DFT results

Crystal, Symmetry, Functional, Calculated band gap [eV]
CsBaI3, Pnma, DFT (r2SCAN), 4.19